Simulation summary

## AuLa [Pnma]
HSE results
unit cell volume (8 atoms): 221.0 Å³
volume per atom: 27.63 Å³

## GaIn3P2As2 [Fmm2]
PBE+D4 results
unit cell volume (32 atoms): 814.6 Å³
volume per atom: 25.46 Å³

## GdFrO2 [P63/mmc]
r²SCAN results
unit cell volume: 158.8 Å³
number of formula units Z: 2

## VTi8B18 [R-3m]
r²SCAN results
unit cell volume (hexagonal axes, 81 atoms): 682.0 Å³
volume per atom: 8.420 Å³

## Ir8As23N [Pm]
HSE results
unit cell volume: 595.2 Å³
number of formula units Z: 1

## O [Cmcm]
vdW-DF3-opt1 results
unit cell volume: 89.12 Å³
number of atoms in the cell: 8

## NbFeBa2O6 [Amm2]
GGA-PBE results
unit cell volume (20 atoms): 274.3 Å³

## CuCoTi2 [P4/mmm]
r²SCAN results
unit cell volume (Z = 1): 54.05 Å³